First-principles data

- Sr4HgCdPb2 [P4/mmm]: r2SCAN magnetic moment per formula unit 0.00 μB
- Cr-Fe-Rh compound Cr<sub>3</sub>FeRh<sub>4</sub> [I4/mmm, #139]: r2SCAN magnetic moment per formula unit 0.00 μB
- Co-Ni compound CoNi<sub>3</sub> [R-3m, #166]: PBEsol+SOC magnetic moment per formula unit 3.56 μB
- Ta-V-Co compound Ta<sub>2</sub>VCo [Immm, #71]: r2SCAN (remark: doubtful) magnetic moment per formula unit 0.13 μB
- Sc2Zr17Cu6Ga3Si25S4 [Amm2]: r2SCAN magnetic moment per formula unit 0.00 μB
- PbPtPuO6 [P-31c]: r2SCAN magnetic moment per formula unit 0.00 μB
- Ag<sub>7</sub>Cd<sub>4</sub>SnGe<sub>4</sub>S<sub>16</sub> [P1, #1]: r2SCANh magnetic moment per formula unit 0.00 μB
- ZnMn2O4 [I41/amd]: r2SCAN+U magnetic moment per formula unit 0.00 μB
- Ga<sub>3</sub>BN<sub>4</sub> [Cm, #8]: r2SCAN+rVV10 magnetic moment per formula unit 0.00 μB
- iron aluminum molybdenum oxide Fe<sub>2</sub>AlMoO<sub>6</sub> [R3, #146]: HSE06 magnetic moment per formula unit 7.0 μB
- Rb2PdI3Cl [Amm2]: r2SCAN+rVV10 magnetic moment per formula unit 0.00 μB
- TiCr2AlC2 [P63/mmc]: r2SCAN magnetic moment per formula unit 0.00 μB
- Ir-Cu compound IrCu [Pm-3m, #221]: r2SCAN (remark: another spin order may be lower) magnetic moment per formula unit 0.97 μB
- Y<sub>7</sub>AlSi<sub>8</sub>O<sub>28</sub> [P2, #3]: PBE0 magnetic moment per formula unit 0.00 μB
- tantalum rhodium telluride TaRhTe<sub>2</sub> [P3m1, #156]: r2SCAN magnetic moment per formula unit 0.00 μB
- CaLaAlSiO6 [F-43m]: r2SCAN magnetic moment per formula unit 0.00 μB